Calculated properties

Formula; Space group; Method; Volume of the conventional unit cell [Å³]; Number of formula units Z; Volume per atom [Å³]
IrAu3; Pm-3m; LDA; 63.30; 1; 15.83